Pd2EuSi2 (#139) was studied in PBEsol, where its PBEsol gap of the bands other than f, at the valence in the Hubbard-I limit equals 0.0 eV.